DFT results

With RPBE, we obtain for an Al2GeS(110) slab [I-42d] a DFT (RPBE) adsorption energy for H* of 0.08 eV.
Calculations on a Hf2OsTc(110) slab [Fm-3m] with RPBE yield a DFT (RPBE) adsorption energy for H* of -0.966 eV.